Calculations on orthorhombic Al$_2$Fe$_3$Si$_4$ (Cmcm) with r2SCAN yield an E$_f$ of -0.25 eV/atom.
With r2SCAN, we obtain for fresnoite-type barium titanium germanate (P4bm) an E$_f$ of -2.70 eV/atom.
With r2SCAN, we obtain for orthorhombic Au$_6$PdZn$_5$ (Cmmm) an E$_f$ of -0.24 eV/atom.
With r2SCAN, we obtain for orthorhombic Ga$_3$Na$_8$P$_6$Rb (Pnma) an E$_f$ of -0.56 eV/atom.
Calculations on Ba3HfSe5 (C2/m) with r2SCAN yield an E$_f$ of -2.11 eV/atom.
With r2SCAN+rVV10, we obtain for monoclinic Ac$_2$PmS$_6$Tl$_3$ (C2/m) an E$_f$ of -1.71 eV/atom.
Calculations on orthorhombic CrMoN$_3$Zr (Imm2) with HSE06 (remark: doubtful: it includes the strain energy of another functional's geometry) yield an E$_f$ of -0.43 eV/atom.
With r2SCAN, we obtain for orthorhombic aluminum oxyhydroxide (AlO(OH)) (Pmn2$_1$) an E$_f$ of -2.47 eV/atom. As measured, Al2O3(H2O) (boehmite, Cmcm) has a formation enthalpy of -1980.7 kJ/mol (298 K).
With HSE06+D3, we obtain for alpha-lithium nitride an E$_f$ of -0.51 eV/atom. Measurements on it find a formation enthalpy of -164.56 kJ/mol (298 K).
Calculations on rhombohedral Ba$_3$GdIrO$_6$ (R$\bar{3}$c) with r2SCAN yield an E$_f$ of -2.67 eV/atom.
Calculations on monoclinic Fe$_3$IrPt$_6$ (P2$_1$/m) with r2SCAN yield an E$_f$ of -0.20 eV/atom.
Calculations on In2B2PAs3 (Cm) with HSE06 (remark: doubtful: it includes the strain energy of another functional's geometry) yield an E$_f$ of 0.11 eV/atom.
With MACE-MPA-0 (machine-learned potential), we obtain for trigonal AgAl$_6$CuNi$_2$ (P3m1) an E$_f$ of -0.33 eV/atom.
Calculations on orthorhombic Al$_5$CuPt$_6$ (Immm) with r2SCAN yield an E$_f$ of -0.94 eV/atom.
With HSE06, we obtain for orthorhombic As$_4$CaP$_2$Sr$_5$ (Amm2) an E$_f$ of -1.20 eV/atom.
Calculations on PdSnS (Pca21) with PBEsol yield an E$_f$ of -0.57 eV/atom.
Calculations on rhombohedral C$_8$Sc$_3$Zr$_6$ (R3) with r2SCAN yield an E$_f$ of -0.86 eV/atom.
With r2SCAN, corrected for spin-orbit coupling, we obtain for WAl4 (Cm) an E$_f$ of -0.14 eV/atom.
Calculations on tetragonal Ac$_2$Ca$_5$ (I4/mmm) with r2SCAN yield an E$_f$ of 0.00 eV/atom.
Calculations on orthorhombic IrMn$_2$O$_6$ (Pbcn) with r2SCAN+U yield an E$_f$ of -1.52 eV/atom.
Calculations on trigonal AlIn$_2$NSb$_2$ (P3m1) with PBEsol yield an E$_f$ of 0.08 eV/atom.
Calculations on Sc3Pd2Mg3Si (P-62m) with TM yield an E$_f$ of -0.48 eV/atom.
Calculations on monoclinic IrRu$_2$V$_3$ (C2/m) with PBEsol yield an E$_f$ of -0.26 eV/atom.
Calculations on orthorhombic B$_2$BaO$_{13}$S$_3$ (Pnma) with r2SCAN yield an E$_f$ of -1.99 eV/atom.
With PBEsol, we obtain for Cs2SnF6 (Fm-3m) an E$_f$ of -2.78 eV/atom.
Calculations on rhombohedral Al$_3$GaInN$_5$ (R3m) with LDA (remark: doubtful: it includes the strain energy of another functional's geometry) yield an E$_f$ of -1.16 eV/atom.
With r2SCAN, we obtain for triclinic CuLu$_2$O$_{14}$S$_2$Te$_2$ (P$\bar{1}$) an E$_f$ of -1.96 eV/atom.
With r2SCAN, we obtain for trigonal Co$_2$HfO$_6$ (P$\bar{3}$1m) an E$_f$ of -1.93 eV/atom.
Calculations on tetragonal AgAl$_2$Au$_7$ (I4/mmm) with r2SCAN yield an E$_f$ of -0.21 eV/atom.
With r2SCAN, we obtain for BaGe2O5 (Cmce) an E$_f$ of -2.24 eV/atom.
Calculations on cubic CoTaW$_2$ (Fm$\bar{3}$m) with RPA@PBEsol (remark: not the ground state; doubtful: it includes the strain energy of another functional's geometry) yield an E$_f$ of 0.27 eV/atom.
Calculations on cubic protactinium dioxide (PaO$_2$) (Fm$\bar{3}$m) with r2SCAN yield an E$_f$ of -3.83 eV/atom.